First-principles data

Within HSEsol, OsAlO4 [P21/c] (remark: other calculations of this phase find no net moment) is found to have a total magnetic moment per formula unit of 1.00 μ_B.
PtSe4Y2 [Pbam] was studied in r2SCAN+rVV10, where its total magnetic moment per formula unit equals 0.00 μ_B.
Within r2SCAN meta-GGA, As2CaMn2 [P-3m1] is found to have a total magnetic moment per formula unit of 0.00 μ_B.
selenium hexafluoride [R-3] was studied in HSE06+D3, where its total magnetic moment per formula unit equals 0.00 μ_B.
Within BEEF-vdW, MnNi5Fe2 [I4/mmm] (remark: another spin order may be lower) is found to have a total magnetic moment per formula unit of 11.53 μ_B.
diiron boride [I4/mcm] was studied in r2SCAN meta-GGA, where its total magnetic moment per formula unit equals 4.42 μ_B.
AsSU [P4/nmm] was studied in r2SCAN meta-GGA, where its total magnetic moment per formula unit equals 2.59 μ_B.
DyZrNS2 [C2/m] was studied in r2SCAN meta-GGA (remark: 4f moments left out), where its total magnetic moment per formula unit equals 0.00 μ_B.
Within r2SCAN meta-GGA, CuGaSe3Zn [Cc] is found to have a total magnetic moment per formula unit of 0.00 μ_B.
Within DFT (PBE), GaLiMgZn [F-43m] is found to have a total magnetic moment per formula unit of 0.00 μ_B.
Within HSEsol, spessartine (Al2Mn3O12Si3) (remark: in its own antiferromagnetic order) is found to have a total magnetic moment per formula unit of 0.00 μ_B.
Within r2SCAN+rVV10, In3Li5Nb5Rh5Tl2 [C2] is found to have a total magnetic moment per formula unit of 0.00 μ_B.